{"compound": "orthorhombic Pd3InBi2", "space_group": "Cmcm, No. 63", "method": "DFT-r2SCAN", "intraband plasma frequency [eV]": 4.58, "√⟨v_F²⟩ [×10⁵ m/s]": 6.02, "ρλ [×10⁻¹⁶ Ω m²]": 16.0, "smallest principal plasma frequency [eV]": 4.46, "largest intraband plasma frequency [eV]": 4.74, "ρλ product along the best axis [×10⁻¹⁶ Ω m²]": 15.7}
{"compound": "Sc8P3NSe4", "space_group": "R-3m", "method": "DFT-r2SCAN", "intraband plasma frequency [eV]": 3.31, "√⟨v_F²⟩ [×10⁵ m/s]": 4.51, "ρλ [×10⁻¹⁶ Ω m²]": 21.6, "smallest principal plasma frequency [eV]": 2.44, "largest intraband plasma frequency [eV]": 3.66, "ρλ product along the best axis [×10⁻¹⁶ Ω m²]": 17.8}
{"compound": "tetragonal Ba2AuZn4Al3", "space_group": "P-4m2, No. 115", "method": "DFT-r2SCAN", "intraband plasma frequency [eV]": 4.33, "√⟨v_F²⟩ [×10⁵ m/s]": 6.14, "ρλ [×10⁻¹⁶ Ω m²]": 17.3, "smallest principal plasma frequency [eV]": 3.25, "largest intraband plasma frequency [eV]": 4.77, "ρλ product along the best axis [×10⁻¹⁶ Ω m²]": 14.2}
{"compound": "monoclinic Ga6Al5", "space_group": "C2/m, No. 12", "method": "DFT-r2SCAN", "intraband plasma frequency [eV]": 8.10, "√⟨v_F²⟩ [×10⁵ m/s]": 11.2, "ρλ [×10⁻¹⁶ Ω m²]": 8.89, "smallest principal plasma frequency [eV]": 6.78, "largest intraband plasma frequency [eV]": 8.94, "ρλ product along the best axis [×10⁻¹⁶ Ω m²]": 7.54}
{"compound": "Ca2AuIn8", "space_group": "P4/mmm", "method": "DFT-r2SCAN", "intraband plasma frequency [eV]": 5.63, "√⟨v_F²⟩ [×10⁵ m/s]": 8.55, "ρλ [×10⁻¹⁶ Ω m²]": 14.2, "smallest principal plasma frequency [eV]": 4.89, "largest intraband plasma frequency [eV]": 5.96, "ρλ product along the best axis [×10⁻¹⁶ Ω m²]": 13.1}
{"compound": "hexagonal SrLaPd4Sn2", "space_group": "P-6m2, No. 187", "method": "DFT-r2SCAN", "intraband plasma frequency [eV]": 5.19, "√⟨v_F²⟩ [×10⁵ m/s]": 6.70, "ρλ [×10⁻¹⁶ Ω m²]": 13.2, "smallest principal plasma frequency [eV]": 2.91, "largest intraband plasma frequency [eV]": 6.02, "ρλ product along the best axis [×10⁻¹⁶ Ω m²]": 10.3}
{"compound": "CaMgIrSn", "space_group": "Cmc21", "method": "DFT-r2SCAN", "intraband plasma frequency [eV]": 3.81, "√⟨v_F²⟩ [×10⁵ m/s]": 5.68, "ρλ [×10⁻¹⁶ Ω m²]": 20.4, "smallest principal plasma frequency [eV]": 1.61, "largest intraband plasma frequency [eV]": 4.65, "ρλ product along the best axis [×10⁻¹⁶ Ω m²]": 14.7}
{"compound": "hexagonal SrNi6Ge4", "space_group": "P-6m2, No. 187", "method": "DFT-r2SCAN", "intraband plasma frequency [eV]": 3.02, "√⟨v_F²⟩ [×10⁵ m/s]": 3.07, "ρλ [×10⁻¹⁶ Ω m²]": 18.4, "smallest principal plasma frequency [eV]": 2.55, "largest intraband plasma frequency [eV]": 3.79, "ρλ product along the best axis [×10⁻¹⁶ Ω m²]": 12.5}
{"compound": "Nb6CuGa", "space_group": "Pm-3", "method": "DFT-r2SCAN", "intraband plasma frequency [eV]": 4.03, "√⟨v_F²⟩ [×10⁵ m/s]": 2.82, "ρλ [×10⁻¹⁶ Ω m²]": 9.62}
{"compound": "hexagonal Sc6Sn2As", "space_group": "P-62m, No. 189", "method": "DFT-r2SCAN", "intraband plasma frequency [eV]": 2.16, "√⟨v_F²⟩ [×10⁵ m/s]": 2.12, "ρλ [×10⁻¹⁶ Ω m²]": 25.1, "smallest principal plasma frequency [eV]": 1.70, "largest intraband plasma frequency [eV]": 2.87, "ρλ product along the best axis [×10⁻¹⁶ Ω m²]": 15.2}
{"compound": "PdAg14Au", "space_group": "Amm2", "method": "DFT-r2SCAN", "intraband plasma frequency [eV]": 7.07, "√⟨v_F²⟩ [×10⁵ m/s]": 11.1, "ρλ [×10⁻¹⁶ Ω m²]": 11.6, "smallest principal plasma frequency [eV]": 6.57, "largest intraband plasma frequency [eV]": 7.75, "ρλ product along the best axis [×10⁻¹⁶ Ω m²]": 10.3}
{"compound": "rhombohedral Y3FeCo8", "space_group": "R-3m, No. 166", "method": "DFT-r2SCAN", "intraband plasma frequency [eV]": 2.97, "√⟨v_F²⟩ [×10⁵ m/s]": 2.28, "ρλ [×10⁻¹⁶ Ω m²]": 16.7, "smallest principal plasma frequency [eV]": 2.84, "largest intraband plasma frequency [eV]": 3.21, "ρλ product along the best axis [×10⁻¹⁶ Ω m²]": 14.4}